| Compound | Space group | Functional | Remark | Result |
|---|---|---|---|---|
| Fe₃Cu | No. 194 | EAM (force field) | - | unit-cell volume (8 atoms) 96.41 Å³; volume per atom 12.05 Å³ |
| silver arsenate | No. 218 | DFT-PBEsol | - | unit-cell volume 227.8 Å³; number of formula units Z 2 |
| Sn₃GeO₈ | No. 12 | rigid-ion Morse (force field) | - | unit-cell volume 270.7 Å³; number of formula units Z 2 |
| In₂Te | No. 63 | DFT (r2SCAN) | - | unit-cell volume (12 atoms) 369.1 Å³; volume per atom 30.76 Å³ |
| AgMg2AlS4 | Pmn21 | DFT (r2SCAN) | - | unit-cell volume (Z = 2) 352.6 Å³ |
| Ni₂Al₅ | No. 166 | DFT-PBEsol | - | unit-cell volume (hexagonal axes) 292.0 Å³; number of formula units Z 3 |
| Mn7SiO12 | I41/acd | r2SCANh | - | unit-cell volume 1656 Å³; number of formula units Z 8 |
| Zn₂SSe | No. 11 | DFT-PBE | - | unit-cell volume 186.7 Å³; number of formula units Z 2 |
| marcasite-type ruthenium diantimonide | No. 58 | BEEF-vdW | - | unit-cell volume (6 atoms) 133.5 Å³ |
| CaGaNO | No. 29 | DFT (r2SCAN) | - | unit-cell volume 224.8 Å³; number of atoms in the cell 16 |
| Fe₂Pt₇ | No. 162 | DFT-PBEsol | - | unit-cell volume (Z = 1) 129.8 Å³ |
| Y₆MgNi₂ | No. 71 | DFT (r2SCAN) | - | unit-cell volume (36 atoms) 933.1 Å³ |
| Pb5SnSe6 | C2/m | PET-OMat-S (machine-learned potential) | - | unit-cell volume (24 atoms) 712.1 Å³ |
| SnSi₂ | No. 139 | DFT (LDA) | - | unit-cell volume 112.1 Å³; number of formula units Z 2 |
| AuCuAg | P3m1 | vdW-DF-cx | - | unit-cell volume 45.96 Å³; number of formula units Z 1; volume per atom 15.32 Å³ |
| Na₂MoO₂Te₂ | No. 15 | DFT (r2SCAN) | - | unit-cell volume (Z = 4) 772.4 Å³ |
| AuAgF₆ | No. 148 | DFT (r2SCAN) | doubtful: two programs disagree under PBEsol | unit-cell volume (hexagonal axes) 403.7 Å³; number of atoms in the cell 24; volume per atom 16.82 Å³ |
| BaAu₂GeS₄ | No. 23 | r2SCAN+rVV10 | - | unit-cell volume 394.1 Å³; number of formula units Z 2; volume per atom 24.63 Å³ |
| 2H-tantalum diselenide | No. 194 | HSE06+D3(BJ) | - | unit-cell volume 124.1 Å³; number of atoms in the cell 6; volume per atom 20.69 Å³ |
| D03 Mn₃Ga | - | DFT (r2SCAN) | not the ground state | unit-cell volume (16 atoms) 209.9 Å³ |
| NiCo2Te4 | C2/m | DFT (r2SCAN) | - | unit-cell volume (Z = 2) 281.8 Å³ |
| NpI3 | P63/m | PBEsol+U | not the ground state | unit-cell volume 294.8 Å³; number of formula units Z 2; volume per atom 36.85 Å³ |
| Cs₂SiB₄O₉ | No. 5 | DFT (r2SCAN) | - | unit-cell volume (32 atoms) 455.0 Å³ |
| ZnTe | F-43m | optB86b-vdW | - | unit-cell volume (8 atoms) 230.3 Å³; volume per atom 28.79 Å³ |
| Sc3CoIn2 | P4/mmm | hybrid DFT (HSE06) | - | unit-cell volume 122.7 Å³; number of formula units Z 1 |
| TiNbRu4NiAl3 | Amm2 | PET-OMat-S (machine-learned potential) | - | unit-cell volume (Z = 2) 282.4 Å³ |
| Pt3Cu5 | P2/m | SevenNet-0 (machine-learned potential) | - | unit-cell volume 108.0 Å³; number of atoms in the cell 8 |
| Ga₃AlSb₄ | No. 156 | DFT-PBE | - | unit-cell volume 239.8 Å³; number of formula units Z 1 |
| LiYBr₄ | No. 10 | r2SCAN+D3(BJ) | - | unit-cell volume 174.6 Å³; number of formula units Z 1 |
| Hf2TiCN2 | I4mm | PET-OMat-S (machine-learned potential) | - | unit-cell volume 136.5 Å³; number of atoms in the cell 12; volume per atom 11.38 Å³ |
| Rb₂NiAs₂ | No. 63 | DFT (r2SCAN) | - | unit-cell volume 580.8 Å³; number of formula units Z 4 |
| V₂AlB₂ | No. 65 | MACE-MPA-0 (machine-learned potential) | - | unit-cell volume (Z = 2) 102.1 Å³ |